Computed values

r2SCAN+rVV10 predicts that VRu2Ge (Fm-3m) has a unit cell volume (16 atoms) of 212.6 Å³. r2SCAN+rVV10 predicts that Ac2Ba2GeS3 (Pmma) has a unit cell volume (Z = 2) of 511.5 Å³. r2SCAN+D3(BJ) predicts that GeSeTe (C2/m) has a unit cell volume (12 atoms) of 350.5 Å³. r2SCAN+D3(BJ) predicts that cubic BaSnO3 (Pm-3m) has a cell volume V of 69.90 Å³ and a number of formula units Z of 1.